Calculated properties

| formula | space group | functional | result |
|---|---|---|---|
| rubidium chromium sulfide (RbCr3S5) | C2/m | r2SCAN | electron DOS mass mde 2.9 m₀; effective density of states in the conduction band at 300 K 1.3e+20 per cm³; energy offset of the next same-spin conduction band 0.04 eV; hole effective mass mh* 5.6 m₀; valence-band density-of-states effective mass 6.7 m₀; VB effective density of states at 300 K 4.3e+20 per cm³ |
| C6H4CuN2O10 | C2/c | r²SCAN+rVV10 | electron DOS mass mde 8.3 m₀; effective density of states in the conduction band at 300 K 6e+20 per cm³; energy offset of the next same-spin conduction band 0.00 eV; exchange splitting between the conduction band minima of the two spin channels 0.21 eV; hole effective mass mh* 5.3 m₀; valence-band density-of-states effective mass 7.4 m₀ |
| ZnVTeO6 | C2/c | r2SCAN | electron DOS mass mde 5.7 m₀; effective density of states in the conduction band at 300 K 3.4e+20 per cm³; energy offset of the next same-spin conduction band 0.00 eV; exchange splitting between the conduction band minima of the two spin channels 0.38 eV; hole effective mass mh* 7.5 m₀; valence-band density-of-states effective mass 8.7 m₀ |
| C8H17N3O4S2 | P21 | r²SCAN+rVV10 | electron DOS mass mde 8.8 m₀; effective density of states in the conduction band at 300 K 6.5e+20 per cm³; energy offset of the second conduction band from the first 0.00 eV; hole effective mass mh* 6.6 m₀; valence-band density-of-states effective mass 11 m₀; VB effective density of states at 300 K 9e+20 per cm³ |
| RbInCr2O8 | C2/m | r2SCAN | electron DOS mass mde 6.1 m₀; effective density of states in the conduction band at 300 K 3.8e+20 per cm³; energy offset of the second conduction band from the first 0.27 eV; hole effective mass mh* 4.2 m₀; valence-band density-of-states effective mass 7.2 m₀; VB effective density of states at 300 K 4.8e+20 per cm³ |
| Cs2NaBiCl6 | R-3 | r²SCAN+rVV10 | electron DOS mass mde 1.5 m₀; effective density of states in the conduction band at 300 K 4.6e+19 per cm³; energy offset of the second conduction band from the first 0.59 eV; hole effective mass mh* 3.0 m₀; valence-band density-of-states effective mass 9.1 m₀; VB effective density of states at 300 K 6.9e+20 per cm³ |
| cesium palladium bromide (Cs3Pd2Br7) | I4/mmm | r²SCAN+rVV10 | electron DOS mass mde 1.8 m₀; effective density of states in the conduction band at 300 K 6.2e+19 per cm³; energy offset of the next same-spin conduction band 1.01 eV; hole effective mass mh* 0.25 m₀; valence-band density-of-states effective mass 1.7 m₀; VB effective density of states at 300 K 5.4e+19 per cm³ |
| C13H14O2S2 | P-1 | r²SCAN+rVV10 | electron DOS mass mde 6.7 m₀; effective density of states in the conduction band at 300 K 4.4e+20 per cm³; energy offset of the second conduction band from the first 0.09 eV; hole effective mass mh* 13 m₀; valence-band density-of-states effective mass 7.8 m₀; VB effective density of states at 300 K 5.5e+20 per cm³ |